Computed values

- Ti2WGa2 (P4/mbm): r²SCAN Ti 3d electron count per atom (filled states) 2.9, band center ε_3d − E_F of occupied Ti states -1.41 eV, W 5d electron count per atom (filled states) 5.0, band center ε_5d − E_F of occupied W states -1.54 eV, Ga 4s electron count per atom (filled states) 1.1, band center ε_4s − E_F of occupied Ga states -6.89 eV
- CaC2(310) surface (I4/mmm), terminated by half a plane of CaC2, with CaC2 beneath: r²SCAN perpendicular relaxation of the outermost carbon atoms away from the slab's central plane 0.08 Å, perpendicular relaxation of the outermost calcium atoms away from the slab's central plane -0.15 Å
- FeNi5Zn2 (I4/mmm): r²SCAN (remark: metallic, and in good metals electrons carry most of the heat) bulk modulus divided by modulus of rigidity 2.16, longitudinal wave velocity 5.81 km s⁻¹, transverse sound velocity 3.11 km s⁻¹, average acoustic velocity 3.47 km s⁻¹, Debye temp. 461 K, minimum lattice thermal conductivity κ_min 1.3 W/m·K
- Sr2MgBiSb (Cmc21), (010) surface, ending in Sr over Sb, from the bulk band edges: HSE VBM depth below vacuum 3.32 eV
- Cr2GeTe6 (P-31m): r2SCAN+rVV10 largest sphere-integrated spin magnetic moment 3.08 Bohr magnetons
- AgAlS2 (P3m1), uniaxial strain ε = +1% along [11-20]: AM05 strain energy E_s 0.549 meV/atom, applied uniaxial stress (σ > 0 for tension) 1.007 GPa
- Ba2Ag2In (Immm): r²SCAN average volume per atom 31.6 Å3/atom
- Mg3CdO4 (Imm2): GGA-PBEsol crystal density 4.233 g/cm3, mean nearest-neighbour (NN) spacing 2.049 Å, lattice parameter a 3.574 Å, cell parameter along the b axis 8.734 Å, c 6.266 Å, mean bond length between the Cd site and its 5 nearest neighbours 2.213 Å
- C30H30N2O16Y2 (P-1): r2SCAN+rVV10 stiffness matrix element C44 10.8 GPa, stiffness matrix element C55 16.5 GPa, stiffness matrix element C66 18.5 GPa, stiffness matrix element C14 0.3 GPa, stiffness matrix element C15 -2.6 GPa, stiffness matrix element C16 -13.3 GPa
- Ir3Co on amorphous SiO2: r2SCAN with HSE06 band edges (remark: a learned potential made the glass; doubtful) hole injection barrier 4.355 eV
- La5Ru2Bi (I4/mcm): r2SCAN+DMFT at 600 K with a fixed double counting magnetic-ion contribution to the states at the poorer edge of the DMFT gap (0 if there is no gap or a wide band sets it) 0.00 %
- La4P3S (Cmmm): r2SCAN+rVV10 DOS at the Fermi level 0.24 per eV per atom
- Ga0.3125Al0.6875As–GaAs heterointerface on GaAs(110): HSE06 + spin-orbit coupling conduction band lineup (GaAs measured from Ga0.3125Al0.6875As) -0.252 eV, valence band lineup (Ga0.3125Al0.6875As measured from GaAs) -0.393 eV, theoretical energy gap of Ga0.3125Al0.6875As 1.950 eV, theoretical energy gap of GaAs 1.304 eV
- Rb3Cu2PuCl9 (C2/m): HSE theoretical energy gap for one spin direction 4.83 eV
- YMg9Ag3 (C2/m): r²SCAN rigidity modulus 26.9 GPa, elastic modulus (E) 68.9 GPa, Poisson ratio (ν) 0.28, crystal density 3.80 g/cm3, modulus of hydrostatic compression 52.9 GPa, universal anisotropic index 0.56
- 2D heterostructure In2Se3-oct/WSTe: r2SCAN+rVV10 with HSE06 band edges (remark: unreliable, as it has next to no gap; this method failed a lab check: barrier for holes) valence band lineup (WSTe measured from In2Se3-oct) 1.157 eV
- PbGe2 (Imm2): MACE-MPA-0 (machine-learned potential) enthalpy of formation 0.19 eV per atom
- LaZn2Sn2 (Cmcm): r²SCAN ε_2 at 3 eV excluding the intraband (Drude) term 15, ε_2 at 5 eV excluding the intraband (Drude) term 6.3
- C:H glass (86 at.% C and 14 at.% H, 2.165 g/cm3): r2SCAN+rVV10 (remark: a learned potential made the glass) elastic modulus (E) 232.958 GPa, mean coordination number ⟨r⟩ 3.141, mean bond distance 1.438 Å, formation energy per atom 0.422 eV per atom, pressure 3.112 GPa
- LaNiRuGe2(100) surface (I-4m2), 12.2 Å slab: HISS (remark: doubtful: it includes the strain energy of another functional's geometry) E_surf 1.59 J/m2
- bcc Cr(110)/cubic RbAu(110) interface: r2SCAN+rVV10 (remark: this method failed a lab check: work of separation) ideal work of separation (W_sep) 1.60 J/m2
- La3In2Ga3O12 (Ia-3d): r²SCAN valence-band separation E_v1 − E_v2 0.00 eV
- Fe3V2P6O24Te (P1): r2SCAN+U size of the spin moment per iron atom with spin-orbit interaction included 4.00 Bohr magnetons
- Mg3Ir (P63cm): r²SCAN iridium 5d density of states at the Fermi energy per eV per iridium atom 0.31
- Zr2PbGeS6Se2 (Cm): rVV10 lowest optical phonon frequency at Γ (imaginary shown as negative) 25.79 1/cm
- Cs3IO5 (P4/nmm): r²SCAN crystal density 4.99 g/cm3, energy above the lowest-energy combination of other phases 12 meV/atom, E_coh 3.18 eV per atom
- BeSb2 (C2/c): HSE theoretical energy band gap 0.62 eV
- B2 CoSi, [001] axis strained by +1.6%, remaining dimensions unchanged: N12 magnetic moment per atom 0.25 μB/atom
- Ag4TeSe2 (P1): r²SCAN stiffness matrix element C11 64.3 GPa, stiffness matrix element C12 35.5 GPa, stiffness matrix element C13 36.7 GPa, stiffness matrix element C22 41.4 GPa, stiffness matrix element C23 32.4 GPa, stiffness matrix element C33 64.0 GPa
- SmYFe6 (R3m): r²SCAN (remark: 4f moments left out) maximum local moment m_max 2.72 Bohr magnetons, magnetisation μ_0M 1.22 T, modulus of the electron spin polarization P(E_F) 64 %, energy of the lowest non-ferromagnetic order relative to the ferromagnetic state 43 meV per magnetic atom
- Cu5Al6 (Immm): BEEF-vdW theoretical energy band gap 0.00 eV
- Tb4Zn3Al (Pmmm): r²SCAN redness minus yellowness (a* − b*) 0.4